| Crystal | Symmetry | Method | Result |
|---|---|---|---|
| Mn4HgGaO7 | No. 194 | PBE+U | unit cell volume 357.0 Å³; number of formula units Z 2; volume per atom 13.73 Å³ |
| Ti2RuPtGa2 | No. 187 | LDA | unit cell volume (Z = 1) 85.75 Å³ |
| BiInS | No. 12 | r2SCAN+rVV10 | cell volume V 359.6 Å³; number of atoms in the cell 12; volume per atom 29.97 Å³ |
| KAgSn3 | I4mm | r2SCAN+rVV10 | unit cell volume (Z = 2) 281.2 Å³ |